SiC(110) (F4̄3m) on a cubic SrTiO₃(110) substrate by r2SCAN+rVV10 with HSE06 band edges => valence band discontinuity ΔE_v (positive if higher in SiC) 2.31 eV, conduction band discontinuity ΔE_c (positive if higher in SiC) 1.20 eV
I-42d CuAlSe2(110) on I-42d ZnGeP2(110) by hybrid DFT (HSE06) (remark: not checked against measurements) => valence band discontinuity ΔE_v (positive if higher in CuAlSe₂) -0.23 eV, conduction band discontinuity ΔE_c (positive if higher in CuAlSe₂) 0.21 eV
tetragonal HfO₂(001) on a tetragonal SnO₂(100) substrate by r2SCAN+rVV10 with HSE06 band edges => valence band discontinuity ΔE_v (positive if higher in HfO₂) -0.191 eV, conduction band discontinuity ΔE_c (positive if higher in HfO₂) 3.26 eV
Fm-3m SrF2(111) on P-3m1 CaO2H2(0001) by r2SCAN+rVV10 with HSE06 band edges => valence band discontinuity ΔE_v (positive if higher in SrF₂) -2.33 eV, conduction band discontinuity ΔE_c (positive if higher in SrF₂) 0.60 eV